Calculated properties

Within LDA, Hf1 Mo1 Rh1 Zr1 (space group P4mm, No. 99) (P = 9 GPa) is found to have a volume of 16 Å³ per atom.
Within LDA, N1 P1 Sc2 (space group P4/mmm, No. 123) is found to have a volume of 14 Å³ per atom.
Within LDA, MgCdZn3O5 (space group Imm2) is found to have a volume of 12 Å³ per atom.
Ni3 W1 (space group I4/mmm, No. 139) was studied in r2SCAN, where its volume equals 12 Å³ per atom.